DFT (PBEsol) gives AlB<sub>8</sub>In<sub>3</sub> (P6/mmm, No. 191) a conventional cell volume (12 atoms) of 132.4 Å³. PET-OMAD-S (machine-learned potential) predicts that AlGa<sub>3</sub>P<sub>2</sub>Sb<sub>2</sub> (C2, No. 5) has a conventional cell volume of 382.8 Å³ and a number of formula units Z of 2. DFT (PBE) predicts that Ca<sub>3</sub>Mg<sub>8</sub>Sr (P3m1, No. 156) has a conventional cell volume of 348.6 Å³, a number of formula units Z of 1 and a volume per atom of 29.05 Å³. DFT (PBEsol) predicts that Cd3BeSSe3 (P3m1) has a conventional cell volume of 196.5 Å³ and a number of atoms in the cell of 8. DFT (PBE) predicts that TiNiSi-type CoMnSi has a conventional cell volume of 143.1 Å³, a number of formula units Z of 4 and a volume per atom of 11.92 Å³. hybrid DFT (HSE06) gives Lu<sub>3</sub>O<sub>8</sub>Y (Cm, No. 8) a conventional cell volume of 296.6 Å³, a number of formula units Z of 2 and a volume per atom of 12.36 Å³. AM05 gives AuRhTe2 (R-3m) a conventional cell volume (hexagonal axes) of 319.4 Å³, a number of formula units Z of 3 and a volume per atom of 26.62 Å³. DFT (r2SCAN) gives LiPS<sub>4</sub>Zn (I4<sub>1</sub>, No. 80) a conventional cell volume (28 atoms) of 600.3 Å³. r2SCAN+rVV10 gives Nb6PbTe (P4/nmm) a conventional cell volume (16 atoms) of 320.6 Å³. r2SCAN+rVV10 gives RhTeCl (P21/m) a conventional cell volume of 139.6 Å³ and a number of formula units Z of 2. DFT (PBEsol) predicts that HgZnSeTe (Pmm2) has a conventional cell volume of 113.1 Å³ and a number of formula units Z of 1. HISS gives AgInSn (Ima2, No. 46) a conventional cell volume (12 atoms) of 274.4 Å³ and a volume per atom of 22.86 Å³. vdW-DF3-opt2 gives PbGe4S5 (Amm2) a conventional cell volume (Z = 2) of 442.4 Å³. DFT (r2SCAN) predicts that Hg<sub>2</sub>MgS<sub>2</sub>Se (I4mm, No. 107) has a conventional cell volume (Z = 2) of 256.7 Å³. DFT (r2SCAN) predicts that Bi<sub>2</sub>C<sub>3</sub>N<sub>6</sub> (R-3c, No. 167) has a conventional cell volume (hexagonal axes, Z = 6) of 1186 Å³ and a volume per atom of 17.97 Å³. DFT (r2SCAN) predicts that CrFeSi2 (Fm-3m) has a conventional cell volume (16 atoms) of 177.8 Å³. PBE0 gives Dy<sub>2</sub>O<sub>7</sub>Pt<sub>2</sub> pyrochlore a conventional cell volume (88 atoms) of 1044 Å³ and a volume per atom of 11.86 Å³. DFT (PBEsol) gives Ca<sub>4</sub>CdN<sub>4</sub>Zn (Cmmm, No. 65) a conventional cell volume of 325.3 Å³ and a number of atoms in the cell of 20. DFT (PBEsol) predicts that As<sub>2</sub>CaMn<sub>2</sub> (P2<sub>1</sub>/m, No. 11) (remark: doubtful) has a conventional cell volume (10 atoms) of 172.0 Å³. r2SCAN+rVV10 gives CeIN (P4/nmm, No. 129) a conventional cell volume (6 atoms) of 146.8 Å³. DFT (r2SCAN) gives O<sub>6</sub>SrTeZr (P312, No. 149) a conventional cell volume (9 atoms) of 133.8 Å³. DFT (PBEsol) gives CoIn<sub>2</sub>NiSb<sub>2</sub> (R3m, No. 160) a conventional cell volume (hexagonal axes) of 347.5 Å³ and a number of atoms in the cell of 18. DFT (r2SCAN) gives Au2Ga2C3 (R3m) a conventional cell volume (hexagonal axes) of 299.0 Å³ and a number of atoms in the cell of 21. DFT (r2SCAN) gives C<sub>2</sub>Ga<sub>2</sub>NbZr<sub>3</sub> (P3m1, No. 156) a conventional cell volume (Z = 1) of 130.3 Å³. hybrid DFT (HSE06) gives Sr4Ir2Pt2C3N (Fmmm) a conventional cell volume of 936.2 Å³, a number of atoms in the cell of 48 and a volume per atom of 19.50 Å³. AM05 gives HfN<sub>3</sub>P (Amm2, No. 38) a conventional cell volume of 141.8 Å³ and a number of formula units Z of 2. r2SCAN+rVV10 gives CuP2WSe6 (C2) (remark: doubtful: a missing or small moment may come from starting with too little spin, or none) a conventional cell volume of 442.7 Å³, a number of formula units Z of 2 and a volume per atom of 22.13 Å³. DFT (r2SCAN) gives BaBe<sub>2</sub>P<sub>2</sub> (P-3m1, No. 164) a conventional cell volume (Z = 1) of 94.35 Å³. r2SCAN+rVV10 gives BaO<sub>5</sub>Sr<sub>4</sub> (R-3m, No. 166) a conventional cell volume (hexagonal axes, 60 atoms) of 1054 Å³. DFT (r2SCAN) predicts that MgN<sub>2</sub>Zn<sub>2</sub> (P-3m1, No. 164) has a conventional cell volume of 54.30 Å³ and a number of atoms in the cell of 5. MACE-MPA-0 (a learned potential that was trained on PBE), at its own relaxed structure and not DFT's predicts that Rh2O3 (R-3c) has a conventional cell volume (hexagonal axes, 30 atoms) of 328.2 Å³. PET-OMat-S (machine-learned potential) gives Ga<sub>2</sub>InN<sub>5</sub>Sc<sub>2</sub> (R-3m, No. 166) a conventional cell volume (hexagonal axes) of 334.4 Å³ and a number of atoms in the cell of 30.